Calculated properties

At the LAK level, tetragonal Ag2Mg6Sr (space group P4/mmm) shows an electronic density of states near the Fermi level (within about 0.4 eV) of 0.393 states/eV per atom.
According to r²SCAN+U, triclinic CrIn2SrF8 (space group P-1) has a second-order elastic constant C24 of 4.2 GPa, a second-order elastic constant C25 of 1.3 GPa, a second-order elastic constant C26 of 10.1 GPa, a second-order elastic constant C34 of -11.5 GPa, a second-order elastic constant C35 of 10.5 GPa and a second-order elastic constant C36 of -1.7 GPa.
At the r²SCAN+rVV10 level, triclinic C24H24I2S2Si2 (space group P-1) shows a second-order elastic constant C44 of 6.9 GPa, a second-order elastic constant C55 of 2.6 GPa, a second-order elastic constant C66 of 7.3 GPa, a second-order elastic constant C14 of 0.4 GPa, a second-order elastic constant C15 of 1.2 GPa and a second-order elastic constant C16 of -2.1 GPa.
At the DSH level, triclinic AlGaMgSeSTe2 (space group P1) shows a calculated band-gap energy of 3.06 eV.
At the r²SCAN+rVV10 level, AgInI2 (space group C2/m) shows an E_above_hull of 84 meV/atom, an E_coh of 2.54 eV/atom, a calculated density of 5.37 g/cm3 and a DFT+SOC formation energy of -0.341 eV/atom.
At the PBEsol level, tetragonal AuKC2 (space group P4/mmm) shows a mean high-frequency relative permittivity of 4.287, a directionally averaged long-wavelength refractive index of 2.071 and an optical birefringence (extraordinary minus ordinary) of 0.962.
At the LDA level, Ag2CuNTe4 (space group I-42m) shows an electronic density of states near the Fermi level (within about 0.4 eV) of 0.637 states/eV per atom.
According to r²SCAN+rVV10 with HSE06 band edges, a film of cubic CsAu(110) on tetragonal CuGaS2(110) has a VBO (CsAu relative to CuGaS2) of -0.399 eV and a CBO (CsAu relative to CuGaS2) of -1.51 eV.
According to r2SCAN, orthorhombic PtRhNbTa (space group Pmmm) has a DOS(E_F) of 0.65 per eV per atom.
At the r²SCAN+rVV10 level, Hg2TeSe (space group I-42d) shows a calculated density of 7.94 g/cm3.
At the r2SCAN level, triclinic Sn4RuP4 (space group P1) shows a calculated density of 5.836 g/cm3, a nearest-neighbor distance averaged over all atoms of 2.482 Å, a unit cell dimension a of 5.439 Å, a unit cell dimension b of 6.162 Å, a c of 6.767 Å and a mean Sn-site bond distance (CN = 4) of 2.590 Å.
At the r2SCAN level, a defect pair of a substitutional yttrium impurity at the zirconium site and a substitutional lanthanum impurity at the zirconium site in tetragonal zirconium(IV) silicate (space group I41/amd) shows an E_b (La_Zr⁰ + Y_Zr⁻ ⇌ (La_Zr-Y_Zr)⁻, positive if bound) of 0.06 eV and an E_b (La_Zr⁻ + Y_Zr⁻ ⇌ (La_Zr-Y_Zr)²⁻, positive if bound) of -0.29 eV.
At the r²SCAN+rVV10 level, Sb8Se3S9 (space group P-1) shows a magnetization M of 0.00 μB/atom.
According to DD-r²SCANH with spin-orbit coupling, orthorhombic silicon(IV) selenide (lattice parameters and atomic positions from r2SCAN+rVV10) has a calculated minimum vertical gap between the valence and conduction bands of 3.52 eV.
At the r2SCAN level, orthorhombic AuCaGe (space group Imm2) shows a worst-axis resistivity scaling figure of merit ρ_0 × λ of 37.7 ×10⁻¹⁶ Ω m².
According to r2SCAN, monoclinic Na2KPOS3 (space group Cm) (under biaxial strain of +4.5% in the (001) plane, other dimensions fixed) has an E_strained − E_unstrained of 15.03 meV/atom and a ⟨σ_∥⟩ (tension positive) of 2.152 GPa.